TiMo5Si4 in P4/mmm was studied in PBEsol, where its lowest optical phonon at the zone centre (negative if imaginary) equals -53.53 cm⁻¹.
delta1-MoN was studied in r2SCAN, where its density of states within about 0.2 eV of the Fermi level equals 0.533 states/eV per atom and its mean Fermi velocity equals 6.453 10⁵ m/s.
Y2ZrFe9 in R-3m was studied in r2SCAN, where its states at the Fermi level equals 0.61 per eV per atom.
Within r2SCAN, Sc5Ni2Si in I4/mcm is found to have a colour CIELAB (L*) of 77, a colour CIELAB (a*) of 4, a colour CIELAB (b*) of 4 and a colour CIELAB (C*) of 6.
Within r2SCAN, the (101) surface of CaMnSn in P4/nmm (Ca termination above Mn) is found to have a moment within spheres of topmost atoms (Mn) of 4.23 μB.
Within r²SCAN+rVV10 with HSE06 band edges, the 2D heterostructure GeI2/PbI2 is found to have an electron barrier from the lower sheet into the upper of 0.657 eV.
BaPdSn in P63/mmc (on the lattice of BaCuSn) was studied in vdW-DF-C09, where its computed band gap equals 0.00 eV.
Within r²SCAN+rVV10, Ni5GaTe2 in I4/mmm is found to have a bulk modulus of 48 GPa.